## double perovskite Cs2NaErCl6, H_i
hybrid DFT (HSE06) results
remark: 4f levels left out
(1+/1-) thermodynamic transition level above the valence band edge: 3.82 eV
(1+/1-) thermodynamic transition level below the conduction band edge: 2.90 eV

## ZrTi2Co (Pnma)
DFT (r2SCAN) results
optical dielectric constant (real part, 633 nm): 6.9
imaginary part of the dielectric function at 633 nm: 29

## CIN (P4/nmm)
DFT (LDA) results
E_form: 0.46 eV atom⁻¹
observed: CIN (R3m): formation enthalpy 39.71 kcal/mol (298 K)

## CdHgZn2S4 (P-42m), [110], [001] shear strain component = +5.4%
vdW-DF-cx results
remark: doubtful: the differences between the cells may be largely numerical noise or rounding
min. optical phonon freq. at Γ (imag. as negative): 32.69 cm^-1

## SnGeSeTe (Pmc2_1)
r2SCAN+rVV10 results
remark: doubtful
electron effective mass: 0.35 m₀

## La2Ni3RuSn4 (P-4m2)
DFT (r2SCAN) results
ε2^inter(0.5 eV): 71
ε2^inter(0.75 eV): 40
ε2^inter(1 eV): 29
ε2^inter(1.25 eV): 25
ε2^inter(1.5 eV): 20
ε2^inter(2 eV): 16

## TiPdIn (P6_3/mmc)
DFT (r2SCAN) results
unsigned quadrupole coupling constant (QCC) of Pd: 100 MHz
highest ν_NQR(Pd): 30.0 MHz
main component Vzz of the EFG tensor at In: 13.4 ×10²¹ V/m²
asymmetry parameter η of the In EFG tensor: 0.01
unsigned quadrupole coupling constant (QCC) of In: 251 MHz
highest ν_NQR(In): 41.8 MHz

## YCu2 (Imma)
DFT (r2SCAN) results
median phonon energy weighted by contribution to the resistivity at 77 K: 10 meV

## MgFe2 (Fd-3m)
DFT-PBEsol results
a: 6.758 Å

## Sc5MgSi (P4/mmm)
DFT (r2SCAN) results
theoretical density: 2.82 g/cm^3
E_hull (compound itself excluded from the hull): 140 meV atom⁻¹
atomization energy per atom: 3.97 eV atom⁻¹
density of states at the Fermi level: 0.79 per eV per atom

## PbSi7C3Ge5 (R3m)
PET-MAD-S 1.6 (machine-learned potential) results
Voigt–Reuss–Hill shear modulus: 51.36 GPa
VRH Young's modulus: 130.2 GPa
c11: 159.8 GPa
c12: 57.03 GPa
c13: 50.30 GPa
c33: 208.7 GPa

## YVO4 (I41/amd), -4.5% biaxial strain in the (001) plane
TM results
calculated minimum direct band gap: 2.977 eV
observed: unstrained YVO4 (I41/amd): band gap 3.5 eV